Calculations on holes in Cu2ZnSiTe2S2 (C2) with r2SCAN+SOC (remark: The undoped crystal's own electrons and holes change the coefficient by 10 μV/K or more up to 10¹⁸ per cm³ at 900 K, and the second set's often at heavier doping and lower temperature too. Those values hang on the gap, and on giving electrons and holes the same relaxation time. r2SCAN usually makes a gap too narrow. HSE06 gives these bands a gap of 1.66 eV) yield a maximum power factor divided by relaxation time at 300 K with a Seebeck coefficient magnitude of at least 100 μV/K of 17 ×10¹⁰ W/(m K² s).

With HSE06+SOC, we obtain for free carriers (electrons) in LiCaMgSiN₃ (C2/m, #12) a max. power factor/τ (T = 300 K) of 9.0 ×10¹⁰ W/(m K² s), a max. power factor/τ (T = 600 K) of 26 ×10¹⁰ W/(m K² s) and a max. power factor/τ (T = 900 K) of 45 ×10¹⁰ W/(m K² s).

With r2SCAN+SOC, we obtain for free carriers (electrons) in Ca₂AlSbO₆ (P2₁/c, #14) a max. power factor/τ (T = 300 K) of 3.0 ×10¹⁰ W/(m K² s), a max. power factor/τ (T = 600 K) of 8.2 ×10¹⁰ W/(m K² s) and a max. power factor/τ (T = 900 K) of 15 ×10¹⁰ W/(m K² s).

With r2SCAN+SOC, we obtain for holes in PtSe2 (R-3m) (remark: The undoped crystal's own electrons and holes change the coefficient by 10 μV/K or more up to 10¹⁹ per cm³ at 600 K and up to 10²⁰ at 900 K, and the second set's often at heavier doping and lower temperature too. Those values, of which some even have their sign reversed, hang on the gap, and on giving electrons and holes the same relaxation time. r2SCAN usually makes a gap too narrow. HSE06 gives these bands a gap of 0.76 eV) a max. power factor/τ (T = 300 K) of 12 ×10¹⁰ W/(m K² s), a max. power factor/τ (T = 600 K) of 30 ×10¹⁰ W/(m K² s) and a max. power factor/τ (T = 900 K) of 48 ×10¹⁰ W/(m K² s).

With r2SCAN+SOC, we obtain for holes in Mg3In2S6 (R3) a max. power factor/τ (T = 300 K) of 9.0 ×10¹⁰ W/(m K² s), a max. power factor/τ (T = 600 K) of 16 ×10¹⁰ W/(m K² s) and a max. power factor/τ (T = 900 K) of 17 ×10¹⁰ W/(m K² s).

With r2SCAN+SOC, we obtain for holes in ZnGa₄As₄S (R3m, #160) (remark: The undoped crystal's own electrons and holes change the coefficient by 10 μV/K or more up to 10¹⁸ per cm³ at 900 K, and the second set's often at heavier doping and lower temperature too. Those values hang on the gap, and on giving electrons and holes the same relaxation time. r2SCAN usually makes a gap too narrow. HSE06 gives these bands a gap of 1.32 eV) a max. power factor/τ (T = 300 K) of 3.2 ×10¹⁰ W/(m K² s) and a max. power factor/τ (T = 900 K) of 21 ×10¹⁰ W/(m K² s).

Calculations on holes in BaMgAsF (P4/nmm, #129) with r2SCAN+SOC yield a max. power factor/τ (T = 300 K) of 10 ×10¹⁰ W/(m K² s), a max. power factor/τ (T = 600 K) of 23 ×10¹⁰ W/(m K² s) and a max. power factor/τ (T = 900 K) of 38 ×10¹⁰ W/(m K² s).

With r2SCAN+SOC, we obtain for holes in AgHg₂InSe₄ (Cm, #8) (remark: The undoped crystal's own electrons and holes change the coefficient by 10 μV/K or more up to 10¹⁹ per cm³ at 300 K, up to 10²⁰ at 600 K and up to 10²⁰ at 900 K, and the second set's often at heavier doping and lower temperature too. Those values, of which some even have their sign reversed, hang on the gap, and on giving electrons and holes the same relaxation time. r2SCAN usually makes a gap too narrow. HSE06 gives these bands a gap of 0.23 eV) a max. power factor/τ (T = 300 K) of 6.6 ×10¹⁰ W/(m K² s), a max. power factor/τ (T = 600 K) of 15 ×10¹⁰ W/(m K² s) and a max. power factor/τ (T = 900 K) of 22 ×10¹⁰ W/(m K² s).

Calculations on free carriers (electrons) in Ba₅Cd₂Sb₄O₂ (C2/m, #12) with HSE06+SOC yield a max. power factor/τ (T = 300 K) of 8.1 ×10¹⁰ W/(m K² s), a max. power factor/τ (T = 600 K) of 17 ×10¹⁰ W/(m K² s) and a max. power factor/τ (T = 900 K) of 24 ×10¹⁰ W/(m K² s).

With r2SCAN+SOC, we obtain for free carriers (electrons) in LiAgV₂O₄F₄ (P2/c, #13) (remark: The electrons are so heavy that they may hop rather than move in bands, which the calculation assumes) a max. power factor/τ (T = 300 K) of 8.1 ×10¹⁰ W/(m K² s), a max. power factor/τ (T = 600 K) of 7.3 ×10¹⁰ W/(m K² s) and a max. power factor/τ (T = 900 K) of 6.1 ×10¹⁰ W/(m K² s).

With r2SCAN+SOC, we obtain for holes in Hf2TiS6 (C2/m) (remark: The undoped crystal's own electrons and holes change the coefficient by 10 μV/K or more up to 10¹⁸ per cm³ at 600 K and up to 10¹⁹ at 900 K, and the second set's often at heavier doping and lower temperature too. Those values hang on the gap, and on giving electrons and holes the same relaxation time. r2SCAN usually makes a gap too narrow. HSE06 gives these bands a gap of 1.28 eV) a max. power factor/τ (T = 300 K) of 14 ×10¹⁰ W/(m K² s), a max. power factor/τ (T = 600 K) of 35 ×10¹⁰ W/(m K² s) and a max. power factor/τ (T = 900 K) of 61 ×10¹⁰ W/(m K² s).

With r2SCAN+SOC, we obtain for free carriers (electrons) in Sr₃TeSe₂ (P3̄m1, #164) a max. power factor/τ (T = 300 K) of 10 ×10¹⁰ W/(m K² s), a max. power factor/τ (T = 600 K) of 29 ×10¹⁰ W/(m K² s) and a max. power factor/τ (T = 900 K) of 51 ×10¹⁰ W/(m K² s).

With HSE06+SOC, we obtain for free carriers (electrons) in rock-salt SnSe a maximum power factor divided by relaxation time at 900 K with a Seebeck coefficient magnitude of at least 100 μV/K of 75 ×10¹⁰ W/(m K² s).

With r2SCAN+SOC, we obtain for holes in Zn₂VN₃ (Cmc2₁, #36) a max. power factor/τ (T = 300 K) of 10 ×10¹⁰ W/(m K² s), a max. power factor/τ (T = 600 K) of 26 ×10¹⁰ W/(m K² s) and a max. power factor/τ (T = 900 K) of 38 ×10¹⁰ W/(m K² s).

Calculations on free carriers (electrons) in AgZnF₃ (Pm3̄m, #221) with r2SCAN+SOC yield a max. power factor/τ (T = 300 K) of 2.8 ×10¹⁰ W/(m K² s), a max. power factor/τ (T = 600 K) of 7.7 ×10¹⁰ W/(m K² s) and a max. power factor/τ (T = 900 K) of 14 ×10¹⁰ W/(m K² s).

Calculations on free carriers (electrons) in Te₂Se (P6₃mc, #186) with r2SCAN+SOC (remark: The undoped crystal's own electrons and holes change the coefficient by 10 μV/K or more up to 10¹⁹ per cm³ at 600 K and up to 10²⁰ at 900 K, and the second set's often at heavier doping and lower temperature too. Those values hang on the gap, and on giving electrons and holes the same relaxation time. r2SCAN usually makes a gap too narrow. HSE06 gives these bands a gap of 0.41 eV) yield a max. power factor/τ (T = 300 K) of 7.2 ×10¹⁰ W/(m K² s), a max. power factor/τ (T = 600 K) of 20 ×10¹⁰ W/(m K² s) and a max. power factor/τ (T = 900 K) of 31 ×10¹⁰ W/(m K² s).

Calculations on free carriers (electrons) in β′-MoO₃ with r2SCAN+SOC yield a max. power factor/τ (T = 300 K) of 14 ×10¹⁰ W/(m K² s), a max. power factor/τ (T = 600 K) of 30 ×10¹⁰ W/(m K² s) and a max. power factor/τ (T = 900 K) of 48 ×10¹⁰ W/(m K² s).

With HSE06+SOC, we obtain for holes in ordered Hf₀.₅Ti₀.₅O₂ (I4₁/a, #88) a max. power factor/τ (T = 300 K) of 15 ×10¹⁰ W/(m K² s), a max. power factor/τ (T = 600 K) of 37 ×10¹⁰ W/(m K² s) and a max. power factor/τ (T = 900 K) of 46 ×10¹⁰ W/(m K² s).

With r2SCAN+SOC, we obtain for holes in MoN2 (P63/mmc) (remark: The undoped crystal's own electrons and holes change the coefficient by 10 μV/K or more up to 10¹⁸ per cm³ at 900 K, and the second set's often at heavier doping and lower temperature too. Those values hang on the gap, and on giving electrons and holes the same relaxation time. r2SCAN usually makes a gap too narrow. HSE06 gives these bands a gap of 1.50 eV) a maximum power factor divided by relaxation time at 300 K with a Seebeck coefficient magnitude of at least 100 μV/K of 9.6 ×10¹⁰ W/(m K² s).

Calculations on holes in ordered In₀.₅Al₀.₅N (Pmc2₁, #26) with HSE06+SOC yield a max. power factor/τ (T = 300 K) of 7.6 ×10¹⁰ W/(m K² s), a max. power factor/τ (T = 600 K) of 21 ×10¹⁰ W/(m K² s) and a max. power factor/τ (T = 900 K) of 43 ×10¹⁰ W/(m K² s).

Calculations on free carriers (electrons) in WGe₂ (I4/mmm, #139) with r2SCAN+SOC (remark: The undoped crystal's own electrons and holes change the coefficient by 10 μV/K or more up to 10²¹ per cm³ at 300 K, up to 10²¹ at 600 K and up to 10²¹ at 900 K, and the second set's often at heavier doping and lower temperature too. Those values hang on the overlap, and on giving electrons and holes the same relaxation time. HSE06 gives these bands no gap) yield a max. power factor/τ (T = 300 K) of 9.0 ×10¹⁰ W/(m K² s), a max. power factor/τ (T = 600 K) of 19 ×10¹⁰ W/(m K² s) and a max. power factor/τ (T = 900 K) of 27 ×10¹⁰ W/(m K² s).

With HSE06+SOC, we obtain for free carriers (electrons) in NiAs-type MgSe a max. power factor/τ (T = 300 K) of 15 ×10¹⁰ W/(m K² s), a max. power factor/τ (T = 600 K) of 50 ×10¹⁰ W/(m K² s) and a max. power factor/τ (T = 900 K) of 93 ×10¹⁰ W/(m K² s).

With r2SCAN+SOC, we obtain for free carriers (electrons) in Sr₂SiS₄ (P2₁/m, #11) a max. power factor/τ (T = 300 K) of 4.7 ×10¹⁰ W/(m K² s), a max. power factor/τ (T = 600 K) of 15 ×10¹⁰ W/(m K² s) and a max. power factor/τ (T = 900 K) of 28 ×10¹⁰ W/(m K² s).

With r2SCAN+SOC, we obtain for free carriers (electrons) in CaMgO₂ (Pnma, #62) a maximum power factor divided by relaxation time at 300 K with a Seebeck coefficient magnitude of at least 100 μV/K of 2.8 ×10¹⁰ W/(m K² s) and a maximum power factor divided by relaxation time at 600 K with a Seebeck coefficient magnitude of at least 100 μV/K of 11 ×10¹⁰ W/(m K² s).

Calculations on free carriers (electrons) in NaIO₂F₂ (Cmcm, #63) with HSE06+SOC yield a max. power factor/τ (T = 300 K) of 17 ×10¹⁰ W/(m K² s), a max. power factor/τ (T = 600 K) of 30 ×10¹⁰ W/(m K² s) and a max. power factor/τ (T = 900 K) of 37 ×10¹⁰ W/(m K² s).

Calculations on free carriers (electrons) in Ba₃NF₃ (P2₁/m, #11) with r2SCAN+SOC yield a max. power factor/τ (T = 300 K) of 6.5 ×10¹⁰ W/(m K² s), a max. power factor/τ (T = 600 K) of 15 ×10¹⁰ W/(m K² s) and a max. power factor/τ (T = 900 K) of 26 ×10¹⁰ W/(m K² s).

With HSE06+SOC, we obtain for electrons in SrCaGeS4 (P21/m) a maximum power factor divided by relaxation time at 300 K with a Seebeck coefficient magnitude of at least 100 μV/K of 5.8 ×10¹⁰ W/(m K² s).

Calculations on holes in SrIn₂ (P6₃/mmc, #194) with HSE06+SOC yield a max. power factor/τ (T = 300 K) of 1.7 ×10¹⁰ W/(m K² s), a max. power factor/τ (T = 600 K) of 6.4 ×10¹⁰ W/(m K² s) and a max. power factor/τ (T = 900 K) of 12 ×10¹⁰ W/(m K² s).

With HSE06+SOC, we obtain for holes in SrMg₂BiSb (P3m1, #156) a maximum power factor divided by relaxation time at 300 K with a Seebeck coefficient magnitude of at least 100 μV/K of 3.8 ×10¹⁰ W/(m K² s).

With HSE06+SOC, we obtain for holes in Sr₂Zn₃O₅ (Immm, #71) a max. power factor/τ (T = 300 K) of 14 ×10¹⁰ W/(m K² s), a max. power factor/τ (T = 600 K) of 26 ×10¹⁰ W/(m K² s) and a max. power factor/τ (T = 900 K) of 38 ×10¹⁰ W/(m K² s).

Calculations on free carriers (electrons) in ScPS₄ (P1̄, #2) with r2SCAN+SOC yield a max. power factor/τ (T = 300 K) of 8.5 ×10¹⁰ W/(m K² s), a max. power factor/τ (T = 600 K) of 16 ×10¹⁰ W/(m K² s) and a max. power factor/τ (T = 900 K) of 21 ×10¹⁰ W/(m K² s).

With r2SCAN+SOC, we obtain for free carriers (electrons) in LaAgTiO₄ (P4/nmm, #129) a max. power factor/τ (T = 300 K) of 3.7 ×10¹⁰ W/(m K² s), a max. power factor/τ (T = 600 K) of 8.3 ×10¹⁰ W/(m K² s) and a max. power factor/τ (T = 900 K) of 13 ×10¹⁰ W/(m K² s).